Computed values

DFT-r2SCAN predicts that Ca<sub>6</sub>PtPbN<sub>2</sub> (Fm-3m) has a mass per unit volume of 4.96 g/cm^3, an energy relative to competing phases of 0 meV per atom and a cohesive energy E<sub>c</sub> of 3.99 eV per atom. DFT-r2SCAN gives Ba<sub>3</sub>SrCa<sub>2</sub>Mo<sub>2</sub>O<sub>12</sub> (P-4m2) a mass per unit volume of 5.49 g/cm^3, an energy relative to competing phases of 18 meV per atom and a cohesive energy E<sub>c</sub> of 5.80 eV per atom. DFT-r2SCAN predicts that CuPdO<sub>2</sub> (I4<sub>1</sub>22) has a mass per unit volume of 7.24 g/cm^3, an energy relative to competing phases of -28 meV per atom and a cohesive energy E<sub>c</sub> of 4.13 eV per atom. DFT-r2SCAN predicts that Eu2HfO4 (P21/c) has a mass per unit volume of 8.65 g/cm^3, an energy relative to competing phases of 32 meV per atom and a cohesive energy E<sub>c</sub> of 6.57 eV per atom. DFT-PBE gives CaRh<sub>2</sub>Al<sub>2</sub> (P-3m1) a mass per unit volume of 4.99 g/cm^3, an energy relative to competing phases of 382 meV per atom, a cohesive energy E<sub>c</sub> of 4.52 eV per atom and a N(E<sub>F</sub>) of 0.45 per eV per atom. r2SCAN+rVV10 gives CrTeI (Pmma) a mass per unit volume of 5.82 g/cm^3, an energy relative to competing phases of 67 meV per atom, a cohesive energy E<sub>c</sub> of 3.04 eV per atom and a N(E<sub>F</sub>) of 0.15 per eV per atom. DFT-r2SCAN gives NaRhSi (Pnma) a mass per unit volume of 5.24 g/cm^3, a cohesive energy E<sub>c</sub> of 4.23 eV per atom and a N(E<sub>F</sub>) of 0.30 per eV per atom. DFT-r2SCAN gives Hf3Co4Si4 (Immm) (no spin) a mass per unit volume of 9.78 g/cm^3, a cohesive energy E<sub>c</sub> of 5.88 eV per atom and a N(E<sub>F</sub>) of 0.696 per eV per atom.